{"formula": "Cu2In2STe3", "sg": "C2", "xc": "BEEF-vdW", "mixing energy relative to CuInS2 and CuInTe2 in the I-42d structure [meV atom⁻¹]": 19.00}